Calculated properties

With HSE06, we obtain for TiSiC₂ [P3m1] (P3m1 order with 12% unlike pairs) (remark: doubtful: it includes the strain energy of another functional's geometry) an energy measured from that of the P3m1 ordering with an unlike-pair fraction of 25% of -28.61 meV per atom.
Calculations on ordered Hg₀.₅Zn₀.₅S [P6₃mc] (P3m1 order with 50% unlike pairs) with PET-OMat-S (machine-learned potential) yield an energy measured from that of the P3m1 ordering with an unlike-pair fraction of 25% of -1.908 meV per atom.